compound, symmetry, functional, ħω_p [eV], √⟨v_F²⟩ [×10⁵ m/s], interconnect figure of merit ρλ [×10⁻¹⁶ Ω m²], lowest plasma frequency ωp [eV], largest intraband plasma frequency [eV], ρ0λ along the best axis [×10⁻¹⁶ Ω m²]
Zr5In2C3, R-3m, r²SCAN, 3.46, 5.71, 24.4, 1.35, 4.13, 17.4
Pd6Si2B, P-62m, r²SCAN, 5.36, 6.67, 11.9, 5.03, 5.95, 9.31
Sr₆Mn₃FeO₁₄, Amm2, r2SCAN+U, 1.68, 5.05, 91.0, 0.38, 2.04, 62.3
Nb5Mo, Cmmm, r²SCAN, 7.05, 5.27, 5.73, 6.49, 7.99, 4.61
La₂Pt₂Ag₃, C2/m, r²SCAN, 3.67, 5.15, 19.9, 2.93, 4.17, 15.6
Sc₅Mg₂RuIr₂, P4/mbm, r²SCAN, 2.45, 2.12, 23.3, 1.85, 3.35, 16.7
DyCuSi, P6₃/mmc, r²SCAN, 2.93, 3.87, 27.8, 2.03, 3.29, 23.1
La₅Al₂Sb, I4/mcm, r²SCAN, 1.81, 2.16, 35.7, 1.67, 1.88, 32.5